Calculated properties

formula & space group & functional & result \\
\hline
Ca2TeBr2 & P-3m1 & HSE06+D3 & unit cell volume (5 atoms) 154.6 Å³ \\
RuAgO4 & P-1 & DFT (r2SCAN) & unit cell volume 149.0 Å³; number of atoms in the cell 12; volume per atom 12.42 Å³ \\
C18H16 & P21/c & r2SCAN+rVV10 & unit cell volume (Z = 2) 584.1 Å³ \\
KScS2 & R-3m & SOGGA & unit cell volume (hexagonal axes) 265.5 Å³; number of atoms in the cell 12 \\
MgGe(BO3)2 & R-3 & DFT (r2SCAN) & unit cell volume (hexagonal axes) 261.0 Å³; number of atoms in the cell 30 \\
NbPt6Zn & Amm2 & DFT (r2SCAN) & unit cell volume 731.8 Å³; number of formula units Z 6 \\
In7PAs6 & R3m & DFT (r2SCAN) & unit cell volume (hexagonal axes) 1180 Å³; number of atoms in the cell 42 \\
Ba2TiPbO6 & Fm-3m & SCAN & unit cell volume 571.3 Å³; number of formula units Z 4 \\
LiBeP & P4/nmm & LAK & unit cell volume 78.66 Å³; number of atoms in the cell 6 \\
CsRb3Cl4 & Im-3m & PBE0 & unit cell volume 521.8 Å³; number of formula units Z 2; volume per atom 32.61 Å³ \\
CaSnS2 & Pm & r2SCAN+rVV10 & unit cell volume 94.72 Å³; number of formula units Z 1; volume per atom 23.68 Å³ \\
HfPd2Al & P63/mmc & DFT (PBEsol) & unit cell volume (8 atoms) 132.5 Å³; volume per atom 16.56 Å³ \\